Simulation summary

We ran DFT (r2SCAN) on Cu3ScS4 (I-42m, no. 121) and found that its modulus of rigidity (G) is 9 GPa and its Young's modulus is 27 GPa.
We ran DFT (r2SCAN) on ordered Hg0.5Cd0.25Zn0.25S (I-42m, no. 121) and found that its modulus of rigidity (G) is 19 GPa and its Young's modulus is 52 GPa.
We ran r2SCAN+rVV10 on C2H4O6P2Sn2 (P2_1/c, no. 14) and found that its modulus of rigidity (G) is 20.9 GPa, its Young's modulus is 48.8 GPa, its Poisson's ratio is 0.17, its ρ is 3.61 g/cm³, its inverse volume compressibility is 21.0 GPa and its universal elastic anisotropy index is 1.2.
When TlPd3O4 (Fm-3m) is measured, the density is 8.83 g/cm³ (cubic, calculated from lattice constant, X-ray density). We ran DFT (r2SCAN) on TlPd3O4 (Fm-3m) and found that its modulus of rigidity (G) is 41.3 GPa, its Young's modulus is 114 GPa, its Poisson's ratio is 0.38, its ρ is 8.77 g/cm³, its inverse volume compressibility is 161 GPa and its universal elastic anisotropy index is 0.04.